Simulation summary

trigonal Pd2CuSn2 in P-3m1, trigonal was studied in HISS+SOC, where its conventional cell volume (Z = 1) equals 91.27 Å³.
Within r²SCAN, tetragonal Ir2CuAl in P4mm, tetragonal is found to have a unit cell volume (4 atoms) of 52.91 Å³.
η-Fe5Si3 was studied in r²SCAN, where its volume of the unit cell equals 182.7 Å³ and its number of formula units Z equals 2.
Within LDA, monoclinic BiHgS2Cl in C2/m, monoclinic is found to have a unit cell volume of 498.6 Å³ and a number of atoms in the cell of 20.